Computed values

BeNi2Si [P4/mmm], neutral Be vacancy, 32-atom cell
functional: DFT (r2SCAN)
mean radial shift ⟨Δr⟩ of the defect's first neighbours (negative if inward): 0.006 Å
maximum displacement of a host atom from its unrelaxed position: 0.040 Å

Na$_{2}$CaGeCl$_{6}$ [R3], biaxially strained by -2.25% in the (0001) plane
functional: DFT-PBEsol
low-frequency dielectric constant: 11

HfCrAs2 [P-3m1]
functional: DFT (r2SCAN)
K$_{0}$: 106 GPa

MgPd(110) on Cu$_{2}$GeS$_{3}$(010)
functional: r2SCAN+rVV10
remark: this method failed a lab check: work of separation
separation work: 1.57 J m⁻²

P6/mmm TiB2(0001) on Fm-3m ScB12(111)
functional: r2SCAN+rVV10
separation work: 9.00 J m⁻²
minimum atom–atom distance between film and substrate: 2.35 Å
contact potential difference Φ(TiB$_{2}$) − Φ(ScB$_{12}$): -1.18 eV

Na$_{2}$SrP$_{4}$O$_{12}$ [P4/nbm]
functional: r2SCAN with spin–orbit coupling
band gap E$_{g}$ including spin-orbit coupling (r2SCAN): 6.30 eV

La2MgPdO6 [R-3]
functional: DFT (r2SCAN)
rms displacement of La along c at 298 K: 0.084 Å
√⟨u_⊥c²⟩ of La at 298 K: 0.078 Å
rms displacement of Mg along c at 298 K: 0.072 Å
√⟨u_⊥c²⟩ of Mg at 298 K: 0.071 Å
rms displacement of Pd along c at 298 K: 0.059 Å
√⟨u_⊥c²⟩ of Pd at 298 K: 0.055 Å

K$_{2}$PuW$_{3}$O$_{12}$ [R$\bar{3}$m]
functional: r2SCAN+U
V$_{zz}$(K): -0.42 ×10²¹ V/m²
η of the EFG at K: 0.88
magnitude of the K quadrupole coupling constant: 0.608 MHz
highest K NQR frequency: 0.341 MHz
V$_{zz}$(W): -22.2 ×10²¹ V/m²
η of the EFG at W: 0.62

MgNi$_{11}$ [C2/m]
functional: DFT (r2SCAN)
volume scaling exponent of the magnetic moment: 0.94
hydrostatic bulk modulus: 191 GPa

ScS(100) on Ge(100)
functional: r2SCAN+rVV10
minimum atom–atom distance between film and substrate: 2.83 Å
interface dipole (ID): -1.84 eV

IrCuCdH$_{6}$ [C2]
functional: DFT (r2SCAN)
energy above the convex hull: 35 meV/atom
crystal binding energy relative to isolated atoms: 2.93 eV/atom
density: 6.83 g/cc
SOC-corrected formation energy: -0.025 eV/atom

C$_{14}$H$_{20}$N$_{2}$O$_{2}$S [P$\bar{1}$]
functional: r2SCAN+rVV10
mean Bader charge on carbon atoms: 0.00 e
mean Bader charge on hydrogen atoms: 0.07 e
mean Bader charge on oxygen atoms: -1.40 e
mean Bader charge on nitrogen atoms: -0.87 e
mean Bader charge on sulfur atoms: 3.19 e

rock-salt niobium monocarbide [Fm$\bar{3}$m], isolated Sn impurity
functional: DFT (r2SCAN)
remark: it replaces Nb; with a chemical potential of -1.29 eV for the replaced atom
solution energy relative to the elemental solute: 3.97 eV

ZnInAlSe$_{4}$ [I$\bar{4}$]
functional: r2SCAN+rVV10 and r2SCAN
α$_{e}$: 0.522
electron polaron binding energy: 15 meV
effective mass of the electron polaron: 0.20 m_e
valence-band Fröhlich constant: 1.01
E$_{bind}$ of the hole polaron: 29 meV

PbSnSSe [R3m], at 1.5 GPa
functional: DFT (r2SCAN)
ΔV/V: -2.639 %

Ga3AlP4 [P-43m], Si on Al's site, in the growth that favours it most
functional: r2SCAN with HSE06 band edges
remark: further charges may be stable
formation energy ΔE$_{f}$ with the Fermi level at the center of the bandgap: 0.12 eV

Ag2CuSnS4 [I-4], neutral Sn-on-Ag antisite (site 1 of 2), 32-atom cell
functional: DFT-PBEsol
density of electronic states g(E) within roughly 0.4 eV on either side of the Fermi level: 0.324 states/eV per atom

L12 TiPd$_{3}$
functional: AM05
lowest zone-centre optic mode frequency (negative when imaginary): 146.5 cm⁻¹

MoZnAl$_{2}$ [I4/mmm]
functional: DFT (r2SCAN)
real part of the dielectric function at 633 nm: 26
Im(ε) at 633 nm: 10

Pd$_{4}$S(001) on Nb$_{3}$Pt(100)
functional: r2SCAN+rVV10
separation work: 4.92 J m⁻²
minimum atom–atom distance between film and substrate: 2.57 Å
contact potential difference Φ(Pd$_{4}$S) − Φ(Nb$_{3}$Pt): 0.33 eV

CdSeS [P213]
functional: DFT (r2SCAN)
acceptor ionisation energy in the hydrogen-like model: 44.2 meV
acceptor Bohr radius: 11.5 Å
hydrogenic donor binding energy: 40.1 meV
effective donor Bohr radius a$_{D}$: 12.6 Å
static permittivity ε$_{s}$ in the screened Coulomb potential of a point charge: 14.4

rock-salt BaO [Fm-3m], interstitial H, in the growth that favours it most
functional: r2SCAN with HSE06 band edges
formation energy (charge +1, Fermi level at VBM): -1.21 eV
formation energy (charge -1, Fermi level at VBM): 4.30 eV

Ca$_{2}$BiMnO$_{6}$ [P2$_{1}$/m]
functional: r2SCAN+U
energy above the convex hull: 87 meV/atom
density: 5.85 g/cc
SOC-corrected formation energy: -2.200 eV/atom

NbB(010) on Mg$_{3}$P$_{2}$(110)
functional: r2SCAN+rVV10
minimum atom–atom distance between film and substrate: 2.23 Å
interface dipole (ID): 0.08 eV

Sr$_{2}$Fe$_{2}$Si$_{2}$C [C2/m]
functional: DFT (r2SCAN)
formation enthalpy: -0.2 eV/atom

Ga$_{2}$AlTe$_{3}$ [C2/m]
functional: r2SCAN+rVV10
V$_{zz}$(Al): -2.37 ×10²¹ V/m²
η of the EFG at Al: 0.23
magnitude of the Al quadrupole coupling constant: 8.38 MHz
highest Al NQR frequency: 2.49 MHz

C$_{18}$H$_{13}$BrSe [P$\bar{1}$]
functional: hybrid DFT (HSE06)
calculated E$_{g}$ (direct): 3.28 eV
calculated SOC-corrected band gap: 3.28 eV

Cm$_{2}$H$_{4}$Se [R$\bar{3}$m]
functional: DFT (r2SCAN)
d$_{NN}$(Cm–H): 2.24 Å
d$_{NN}$(Cm–Se): 3.00 Å

TaRhZn [P6$_{3}$/mmc]
functional: DFT (r2SCAN)
bandwidth of hyperbolic dispersion: 0.00 eV
mean imaginary part of the interband dielectric function from 800 to 2500 nm: 31

TaNi$_{2}$Sn [Fm$\bar{3}$m]
functional: DFT (r2SCAN)
average volume per atom: 14 Å³/atom

CdB$_{2}$GeO$_{6}$ [R$\bar{3}$], cell parameters taken from MgB$_{2}$GeO$_{6}$
functional: hybrid DFT (HSE06)
calculated min. direct gap: 6.758 eV

AlGaAs$_{2}$(001) [zincblende (100)] on tetragonal PbTiO$_{3}$(100)
functional: r2SCAN+rVV10
separation work: 1.21 J m⁻²
minimum atom–atom distance between film and substrate: 1.88 Å
interface dipole (ID): 0.625 eV